First-principles data

Hf4Ni4Si7 (space group I4/mmm, No. 139) | r2SCAN | energy above hull: 11 meV/atom | cohesive energy: 5.86 eV/atom | states at Fermi level: 0.40 per eV per atom | unenhanced Sommerfeld coefficient: 14.2 mJ/(mol K²) | density: 9.14 g/cm³ | formation energy with spin-orbit coupling: -0.747 eV/atom
Hf2Pd2Ag2InAl (space group P-4m2, No. 115) | r2SCAN | energy above hull: 73 meV/atom | cohesive energy: 4.53 eV/atom | states at Fermi level: 0.36 per eV per atom | unenhanced Sommerfeld coefficient: 6.72 mJ/(mol K²) | density: 10.98 g/cm³ | formation energy with spin-orbit coupling: -0.444 eV/atom
TiRhCu2 (space group I4/mmm, No. 139) | PBEsol+DMFT | electronic heat capacity coefficient γ: 4.476 mJ/(mol K²)
Ca3MnN3 (space group Cmcm, No. 63) | r2SCAN | vibrational entropy (50 K): 5.6 J/(mol K) | vibrational entropy (100 K): 30.8 J/(mol K) | vibrational entropy (200 K): 92.4 J/(mol K) | vibrational entropy (298 K): 144.2 J/(mol K) | vibrational entropy (600 K): 252.0 J/(mol K) | vibrational entropy (1000 K): 337.4 J/(mol K)
Y2Ni3Cu4 (space group Fmmm, No. 69) | r2SCAN | energy above hull: 9 meV/atom | cohesive energy: 4.47 eV/atom | states at Fermi level: 0.62 per eV per atom | unenhanced Sommerfeld coefficient: 13.14 mJ/(mol K²) | density: 7.77 g/cm³
Ta3Fe2 (space group P4/mmm, No. 123) | r2SCAN | energy above hull: 54 meV/atom | cohesive energy: 6.66 eV/atom | states at Fermi level: 0.63 per eV per atom | unenhanced Sommerfeld coefficient: 7.45 mJ/(mol K²) | density: 14.31 g/cm³ | formation energy with spin-orbit coupling: -0.037 eV/atom
Y3Ni3Sn (space group Cmcm, No. 63) | PBEsol+DMFT | electronic heat capacity coefficient γ: 11.760 mJ/(mol K²)
Sr2LaCu2GaO7 (space group Ima2, No. 46) | r2SCAN | isochoric heat capacity (50 K): 51 J/(mol K) | isochoric heat capacity (100 K): 134 J/(mol K) | isochoric heat capacity (200 K): 229 J/(mol K) | isochoric heat capacity (298 K): 270 J/(mol K) | isochoric heat capacity (600 K): 308 J/(mol K) | isochoric heat capacity (1000 K): 318 J/(mol K)
Y7Te (space group Cmcm) | r2SCAN | energy above hull: 20 meV/atom | cohesive energy: 4.26 eV/atom | states at Fermi level: 0.72 per eV per atom | unenhanced Sommerfeld coefficient: 13.52 mJ/(mol K²) | density: 4.90 g/cm³ | formation energy with spin-orbit coupling: -0.374 eV/atom
ZrMo (space group P4/nmm, No. 129) | r2SCAN | energy above hull: 111 meV/atom | cohesive energy: 5.65 eV/atom | states at Fermi level: 0.90 per eV per atom | unenhanced Sommerfeld coefficient: 4.22 mJ/(mol K²) | density: 8.19 g/cm³
TiTaFeRh (space group F-43m, No. 216) | PBEsol+DMFT | electronic heat capacity coefficient γ: 24.112 mJ/(mol K²)
Ca6Cd2As2S5 (space group R-3m, No. 166) | r²SCAN, harmonic, at constant volume | harmonic heat capacity at 298 K by r2SCAN: 351 J/(mol K)
Sc4Ni3Cu (space group P4/mmm, No. 123) | r2SCAN | energy above hull: 0.0 meV/atom | cohesive energy: 4.66 eV/atom | states at Fermi level: 0.61 per eV per atom | unenhanced Sommerfeld coefficient: 11.44 mJ/(mol K²) | density: 5.47 g/cm³
BiGeSbO6 (space group P312, No. 149) | r2SCAN | isochoric heat capacity (50 K): 29.7 J/(mol K) | isochoric heat capacity (100 K): 68.4 J/(mol K) | isochoric heat capacity (200 K): 130.5 J/(mol K) | isochoric heat capacity (298 K): 167.4 J/(mol K) | isochoric heat capacity (600 K): 207.0 J/(mol K) | isochoric heat capacity (1000 K): 217.8 J/(mol K)
Ni3Si (space group Pm-3m, No. 221), element: Ni | r²SCAN, harmonic | ratio of the lowest phonon gap's upper edge to its lower (1 if there is no gap) by r2SCAN: 1 | zero-point energy by r2SCAN: 43.4 meV per atom | vibrational entropy at 298 K by r2SCAN: 100.0 J/(mol K) | mean frequency of Ni's vibrations by r2SCAN: 219 cm⁻¹ | mean force constant of Ni by r2SCAN: 185 N/m | root-mean-square displacement of Ni along one axis at 0 K by r2SCAN: 0.0392 Å
CaPdTe (space group P63/mmc, No. 194) | r2SCAN | energy above hull: 79 meV/atom | cohesive energy: 4.02 eV/atom | states at Fermi level: 0.004 per eV per atom | unenhanced Sommerfeld coefficient: 0.027 mJ/(mol K²) | density: 6.29 g/cm³ | formation energy with spin-orbit coupling: -1.194 eV/atom
Zr3Cr2Ga6 (space group Pmmn) | r2SCAN | energy above hull: 27 meV/atom | cohesive energy: 4.23 eV/atom | states at Fermi level: 0.51 per eV per atom | unenhanced Sommerfeld coefficient: 13.1 mJ/(mol K²) | density: 7.02 g/cm³
Ca3Au7Sn4 (space group Imm2, No. 44) | r2SCAN | energy above hull: 22 meV/atom | cohesive energy: 3.63 eV/atom | states at Fermi level: 0.36 per eV per atom | unenhanced Sommerfeld coefficient: 11.9 mJ/(mol K²) | density: 10.42 g/cm³ | formation energy with spin-orbit coupling: -0.550 eV/atom
CaTi2SnO6 (space group Amm2, No. 38) | r2SCAN | isochoric heat capacity (50 K): 27 J/(mol K) | isochoric heat capacity (100 K): 81 J/(mol K) | isochoric heat capacity (200 K): 157 J/(mol K) | isochoric heat capacity (298 K): 194 J/(mol K) | isochoric heat capacity (600 K): 232 J/(mol K) | isochoric heat capacity (1000 K): 243 J/(mol K)
Y5Ru2Ga (space group I4/mcm, No. 140) | r2SCAN | energy above hull: 29 meV/atom | cohesive energy: 4.92 eV/atom | states at Fermi level: 0.69 per eV per atom | unenhanced Sommerfeld coefficient: 13.04 mJ/(mol K²) | density: 6.09 g/cm³
Ti3V3Ir2 (space group R32) | r2SCAN | energy above hull: 58 meV/atom | cohesive energy: 5.87 eV/atom | states at Fermi level: 0.75 per eV per atom | unenhanced Sommerfeld coefficient: 14.16 mJ/(mol K²) | density: 9.72 g/cm³ | formation energy with spin-orbit coupling: -0.590 eV/atom
Ti2VFe3 (space group P4/mmm, No. 123) | r2SCAN | energy above hull: 20 meV/atom | cohesive energy: 4.85 eV/atom | states at Fermi level: 0.59 per eV per atom | unenhanced Sommerfeld coefficient: 8.34 mJ/(mol K²) | density: 6.55 g/cm³
Hf4PdZn (space group Cmmm, No. 65) | r2SCAN | energy above hull: 0.0 meV/atom | cohesive energy: 5.53 eV/atom | states at Fermi level: 0.38 per eV per atom | unenhanced Sommerfeld coefficient: 5.40 mJ/(mol K²) | density: 12.61 g/cm³ | formation energy with spin-orbit coupling: -0.366 eV/atom
Co2Ga2Ge (space group P-3m1) | r2SCAN | energy above hull: 16 meV/atom | cohesive energy: 3.95 eV/atom | states at Fermi level: 0.61 per eV per atom | unenhanced Sommerfeld coefficient: 7.20 mJ/(mol K²) | density: 8.25 g/cm³
Al2Sn2O5 (space group P2/c) | PET-MAD, harmonic, at constant volume, on a structure that the potential relaxed and DFT didn't | harmonic heat capacity at 298 K by a learned potential: 165.6 J/(mol K)
V3W13 (space group Amm2) | r2SCAN | energy above hull: 8 meV/atom | cohesive energy: 7.42 eV/atom | states at Fermi level: 0.36 per eV per atom | unenhanced Sommerfeld coefficient: 13.8 mJ/(mol K²) | density: 17.13 g/cm³ | formation energy with spin-orbit coupling: -0.061 eV/atom
Ni3Ga4 | r2SCAN | volume change on forming from the elements: -15.8 % | heat of formation: -275.8 kJ/mol | energy above competing phases: 7.7 kJ/mol | Young's modulus: 204 GPa | bulk modulus: 154 GPa | shear modulus: 79 GPa
Ga2SbAs (space group I-42d, No. 122) | r²SCAN+rVV10 | volume at 300 K: 25.49 Å³/atom | density at 300 K: 5.47 g/cm³ | static bulk modulus: 64 GPa | bulk modulus at 0 K: 63 GPa | bulk modulus at 300 K: 63 GPa | heat capacity at constant pressure at 300 K: 94.4 J/(mol K)
Ti5B6 (space group Cmmm) | r2SCAN | energy above hull: 3 meV/atom | cohesive energy: 6.46 eV/atom | states at Fermi level: 0.36 per eV per atom | unenhanced Sommerfeld coefficient: 9.2 mJ/(mol K²) | density: 4.59 g/cm³
Pd2Si (space group Pnma, No. 62) | r2SCAN | electron phonon coupling lambda: 0.32 | three lowest branches share of lambda: 36 % | superconducting temperature: 0.00 K | superconducting temperature anisotropic: 0.11 K | Sommerfeld coefficient with phonon enhancement: 1.7 mJ/(K² mol of formula units) | states of both spins at Fermi level: 0.18 per eV per atom; vs experiment: Pd2Si (P-62m): Sommerfeld coefficient = 1.659 mJ/(mol K²) (low-temperature specific heat)
W4MoCr5 (space group P4/mmm) | r2SCAN | energy above hull: 154 meV/atom | cohesive energy: 5.34 eV/atom | states at Fermi level: 0.44 per eV per atom | unenhanced Sommerfeld coefficient: 10.4 mJ/(mol K²) | density: 13.31 g/cm³ | formation energy with spin-orbit coupling: 0.159 eV/atom
Sc5Co2 (space group C2/c, No. 15) | r2SCAN | energy above hull: 38 meV/atom | cohesive energy: 4.36 eV/atom | states at Fermi level: 1.12 per eV per atom | unenhanced Sommerfeld coefficient: 18.48 mJ/(mol K²) | density: 4.14 g/cm³